amorphous Hf0.9B0.1O1.95 on GaN by r2SCAN with hybrid band edges (remark: a learned potential made the glass) → valence-band offset ΔE_v (barrier for holes) 0.943 eV
crystalline Nb3ZrN4 on amorphous ZrO2 with 2 O/nm² between them by r2SCAN with HSE06 band edges (remark: a learned potential made the glass; doubtful) → φ_Bp 3.701 eV
HfSn on amorphous SiO2 by r2SCAN with HSE06 band edges (remark: a learned potential made the glass; doubtful) → φ_Bp 4.871 eV
amorphous Zr0.7Tb0.3O1.13N0.48 on GaN by r2SCAN with hybrid band edges (remark: a learned potential made the glass; 4f levels left out) → valence-band offset ΔE_v (barrier for holes) -0.052 eV